Calculated properties

compound  symmetry  functional  density of states at the Fermi level [per eV per atom]
monoclinic ordered SrAu3In0.5Ga0.5  #12  r2SCAN  0.39
triclinic CaAu8Sb3  #1  r2SCAN  0.36